Computed values

crystal & symmetry & theory & elastic constant C11 [GPa] & elastic constant C12 [GPa] & elastic constant C13 [GPa] & elastic constant C22 [GPa] & elastic constant C23 [GPa] & elastic constant C33 [GPa] \\
\hline
PdPtB & Pmn21 & r2SCAN & 291 & 157 & 169 & 257 & 219 & 241 \\